r2SCAN+rVV10 predicts that P$\bar{4}$m2 InGaP$_{2}$(001) [zincblende (100)]/Fd$\bar{3}$m C(100) has a d$_{min}$ (film–substrate) of 1.90 Å.
r²SCAN predicts that orthorhombic VCrGe in Pnma has a d ln μ/d ln V of the magnetic moment μ of 1.77 and a bulk modulus of 104 GPa.
r²SCAN predicts that orthorhombic PrNiGe$_{2}$ in Cmcm has a temperature coefficient of resistance (TCR) at 300 K of 0.36 % per K, a 77 K resistivity of 4.0 μΩ-cm, a lowest 8 nm nanowire resistivity among the three axes at 300 K of 34 μΩ-cm, a current-weighted MFP at 300 K of 6.8 nm, a transport relaxation time τ$_{tr}$ (Drude model, 300 K) of 10 fs and a Wiedemann–Franz electronic thermal conductivity at 300 K of 31 W/m·K.
SCAN gives TiSnNbS6 in P-31c (remark: doubtful: it includes the strain energy of another functional's geometry) a heat of formation of -0.98 eV per atom.